DFT (r2SCAN) predicts that a (010)-oriented surface of CsPdBr3 (space group C2/m, monoclinic) (5.4 Å film) has a surface electron affinity χ of 4.66 eV.

r2SCAN + SOC gives Sc2Co2In (space group Immm, orthorhombic) a Sc orbital moment for magnetization along the b axis of 0.001 μB, a Co orbital moment for magnetization along the b axis of 0.054 μB and an orbital moment of Co for a-axis magnetisation of 0.044 μB.

DFT (r2SCAN) gives Ba3Zn8Al3 (space group Immm) a density of states at the Fermi energy of 0.46 per eV per atom.

r2SCAN with HSE06 band edges predicts that a Li interstitial (Li_i) in Si2(CN2)N2 (space group Aea2, orthorhombic) (in equilibrium with the phases into which the crystal would decompose) (remark: further charges may be stable) has a ΔE_f(q = +1) with the Fermi energy at the VBM of -1.88 eV.

r2SCAN+rVV10 gives a small electron polaron in WMoS4 (space group P-6m2, hexagonal) (remark: no self-trapped carrier was found) a self-trapping energy of 0.00 eV.

DFT (r2SCAN) predicts that a (0001)-oriented surface of Sc3Co11B4 (space group P6/mmm, hexagonal) (remark: on the Co side of (0001), next to Co) has a NH3 dissociated-state energy with the fragments next to each other (r2SCAN meta-GGA) of -1.28 eV.

r2SCAN+rVV10 gives Tl3PaPu2Se6 (space group C2/m) a modulus of the Pa atomic spin moment with SO coupling of 0.97 μB, a modulus of the Pu atomic spin moment with SO coupling of 4.87 μB and a net μ_spin (SOC) of 11.58 μB per formula unit.

r2SCAN+rVV10 predicts that SrGe2P2 (space group R-3m) (at 300 K) has a κ_ph ∥ a of 7.2 W m⁻¹ K⁻¹, a κ_L along b of 7.2 W m⁻¹ K⁻¹ and a lattice thermal conductivity along the c axis of 3.6 W m⁻¹ K⁻¹.